According to r²SCAN, Sr2ScAlS5 (Cmc2_1, orthorhombic) (remark: signs depend on the cell's orientation) has a d$_{15}$ of 4.0 pC/N, a d$_{24}$ of -0.3 pC/N, a d$_{31}$ of -0.6 pC/N, a d$_{32}$ of 3.8 pC/N and a d$_{33}$ of -0.4 pC/N.